| crystal | symmetry | method | efficiency η of a metalens zone (λ = 365 nm) [%] |
|---|---|---|---|
| GaIn3O6 | R-3, rhombohedral | Meep, on r2SCAN with the gap of HSE06 | 67.1 |